r²SCAN+rVV10 shifted to the HSE06 gap predicts that monoclinic C11H13N5 [C2/c, #15] has a refractive index at long wavelengths of 1.85, an electronic permittivity of 3.41, a refractive index at 589 nm of 1.91, a birefringence at long wavelengths of 0.434, a birefringence at 589 nm of 0.513 and a Abbe number of 18.

r²SCAN+rVV10 gives monoclinic AgHg2InS4 [Cm, #8] an electrons per atom (filled shells, In 5p) of 1.5, an electrons per atom (filled shells, S 3p) of 4.9 and a band centre from the Fermi level (filled shells, S 3p) of -3.21 eV.

r²SCAN predicts that TaMoGa [I4mm] has an interband ε2 (0.5 eV) of 11, an interband ε2 (0.75 eV) of 22, an interband ε2 (1 eV) of 30, an interband ε2 (1.25 eV) of 34, an interband ε2 (1.5 eV) of 31 and an interband ε2 (2 eV) of 26.

r²SCAN+rVV10 gives monoclinic Cs2MgPu2S6 [C2/m, #12] an electron mass (along b) of 7.5 m_e and an electron mass (along a) of 12 m_e.

PBEsol gives rhombohedral Pt2Cu2Al [R-3m, #166] a volume of 13.6 Å³/atom.

HSE06 predicts that the (110) surface plane of sulvanite-type Cu3NbS4 (terminated by a half layer of Cu2S2, with CuNbS2 beneath, from the bulk band edges) has a surface electron affinity of 2.93 eV.

r²SCAN gives monoclinic ZrAgAu6 [C2/m, #12] a bulk modulus of 145 GPa.

r²SCAN+rVV10 predicts that C7H14N4O5S [P1] has an elastic constant (C45) of 9.0 GPa, an elastic constant (C46) of 1.5 GPa and an elastic constant (C56) of 1.2 GPa.